Computed values

Formula & Space group & Method & Result \\
\hline
CaPdTeO$_{6}$ & P-31c & r2SCAN meta-GGA & highest polar longitudinal frequency 696 cm-1 \\
NiSbAsO$_{6}$ & P-31c & r²SCAN+U & field gradient Vzz (Ni) -0.46 ×10²¹ V/m²; field gradient's asymmetry (Ni) 0.00; quadrupole coupling size (Ni) 1.79 MHz; highest NQR line (Ni) 0.897 MHz; field gradient Vzz (Sb) 7.26 ×10²¹ V/m²; field gradient's asymmetry (Sb) 0.00 \\
TiCu$_{4}$Cd & F-43m & DFT (PBEsol) & bulk modulus 148 GPa \\
IrPdSb & P2$_{1}$/m & r2SCAN meta-GGA & shear modulus 50.4 GPa; Young's modulus 136 GPa; Poisson ratio 0.35; density 13.2 g/cm³; hydrostatic bulk modulus 141 GPa; universal anisotropy index 0.80 \\